DFT results

Q: What does r²SCAN's bands fitted to HSE06's (with spin-orbit coupling) give for Pb2WO5 (lead tungsten oxide) (C2/m, #12) (temperature: 900, bands: hse06, carriers: electrons, doping: 19)?
A: The Eg of the adopted band structure in HSE06 with spin-orbit interaction is 3.88 eV.

Task: estimate the r²SCAN with spin–orbit coupling result for CB electrons in C12H22CaO14 (C2, #5) (remark: The electrons are so heavy that they may hop rather than move in bands, which the calculation assumes).
Answer: Seebeck coefficient (1e+18 cm⁻³ doping, 300 K) -690 μV/K, Seebeck coefficient (1e+19 cm⁻³ doping, 300 K) -491 μV/K, Seebeck coefficient (1e+20 cm⁻³ doping, 300 K) -292 μV/K and Seebeck coefficient (1e+21 cm⁻³ doping, 300 K) -91 μV/K